DFT results

GFN1-xTB (tight binding) gives B$_2$NP (P3m1) a volume of the unit cell of 35.87 Å³, a number of formula units Z of 1 and a volume per atom of 8.969 Å³.
r²SCAN gives MnInZrS3 (Cmcm) a volume of the conventional unit cell (24 atoms) of 518.2 Å³ and a volume per atom of 21.59 Å³.
mBEEF predicts that BaZrCu (P4/nmm) has a unit cell volume of 167.6 Å³ and a number of formula units Z of 2.
LDA gives BiPO4 (Cmcm) a unit cell volume of 313.8 Å³ and a number of atoms in the cell of 24.
MS-B86bl predicts that HfZrCu$_2$ (P4mm) has a unit cell volume of 67.40 Å³ and a number of atoms in the cell of 4.
HSE06 predicts that AgInGaAsS$_2$ (Imm2) has a unit cell volume of 289.4 Å³ and a number of formula units Z of 2.
PBE+U gives Rb$_4$CoVO$_6$ (Amm2) a unit cell volume of 425.5 Å³ and a number of formula units Z of 2.
r2SCAN+rVV10 predicts that Si2ON2 (Cmc21) has a cell volume of 235.6 Å³ and a number of atoms in the cell of 20.
r²SCAN predicts that rhodium vanadate (Cmcm) has a cell volume (Z = 4) of 247.0 Å³ and a volume per atom of 10.29 Å³.
r2SCAN+rVV10 predicts that Pd$_3$Se (Cmcm) has a unit cell volume (Z = 4) of 260.3 Å³.
r²SCAN gives Lu2CuN3 (Immm) a unit cell volume (12 atoms) of 142.0 Å³.
rev-vdW-DF2 gives BaPt2 (Fd-3m) a unit-cell volume (Z = 8) of 520.1 Å³.
r2SCANh predicts that BaSrCo$_2$O$_5$ (Pmmm) has a cell volume of 118.0 Å³ and a number of formula units Z of 1.
PBEsol gives Eu4MgSe2Te3 (R3m) a cell volume V (hexagonal axes, Z = 3) of 865.6 Å³ and a volume per atom of 28.85 Å³.
HSE12s predicts that FeCoMn (Pnma) has a cell volume (Z = 4) of 121.9 Å³ and a volume per atom of 10.16 Å³.
PBEsol predicts that Mg$_3$HgZn$_4$Te$_8$ (P3m1) has a cell volume (16 atoms) of 491.6 Å³ and a volume per atom of 30.72 Å³.
PBEsol gives AgMn$_2$TlTe$_4$ (I$\bar{4}$2m) a unit cell volume of 498.7 Å³ and a number of formula units Z of 2.
PBEsol gives Mn$_4$CoGe (Cmmm) (remark: doubtful) a cell volume V of 133.7 Å³ and a number of formula units Z of 2.
HSE06 predicts that Pb$_2$CaBiBr$_2$Cl (P4/mmm) has a volume of the unit cell (Z = 1) of 246.9 Å³.
LDA predicts that CsTlIBr$_2$ (P4/mmm) has a unit-cell volume (Z = 1) of 194.4 Å³.
MACE-MPA-0 (machine-learned potential) predicts that AlGa$_3$O$_6$ (Cm) has a unit cell volume of 213.2 Å³ and a number of formula units Z of 2.
r²SCAN gives Cu$_2$HgSiS$_2$Se$_2$ (Fmm2) a unit cell volume of 666.8 Å³ and a number of atoms in the cell of 32.
PBEsol gives Cu$_3$Cl$_2$Br (I4/mmm) a unit cell volume of 197.8 Å³, a number of atoms in the cell of 12 and a volume per atom of 16.48 Å³.
r2SCAN+rVV10 gives PbHfO3 (Pnma) a unit-cell volume (20 atoms) of 292.4 Å³ and a volume per atom of 14.62 Å³.
vdW-DF3-opt2 gives Bi$_2$GeTe$_4$ (R$\bar{3}$m) a cell volume (hexagonal axes) of 678.9 Å³ and a number of formula units Z of 3.
r²SCAN gives YZr$_5$Ru$_6$ (Cmmm) a conventional cell volume (Z = 2) of 423.8 Å³ and a volume per atom of 17.66 Å³.
PET-OMat-S (machine-learned potential) gives Ti$_3$RuCd$_2$ (P4/mmm) a conventional cell volume (6 atoms) of 105.5 Å³ and a volume per atom of 17.59 Å³.
PET-MAD-S 1.6 (machine-learned potential) predicts that wurtzite aluminum antimonide has a volume of the unit cell (Z = 2) of 118.2 Å³.
HSE06+D3 predicts that TlPt$_2$Se$_3$ (P$\bar{3}$m1) has a volume of the unit cell of 255.1 Å³ and a number of atoms in the cell of 12.
rVV10 predicts that AgInPCl (P-6m2) has a cell volume of 107.2 Å³ and a number of atoms in the cell of 4.
r²SCAN gives ScSbS (P4/nmm) a unit cell volume of 136.2 Å³, a number of formula units Z of 2 and a volume per atom of 22.71 Å³.
PBEsol gives Sr$_3$LaAg$_4$ (R$\bar{3}$m) a unit cell volume (hexagonal axes, Z = 3) of 665.8 Å³.